{"compound": "double perovskite bismuth nickel manganese oxide", "space_group": "P2₁/c", "method": "r²SCAN+U", "bulk modulus B [GPa]": 134}
{"compound": "Sr3ZnTa2O9", "space_group": "P-3m1", "method": "DFT (r2SCAN)", "bulk modulus B [GPa]": 162}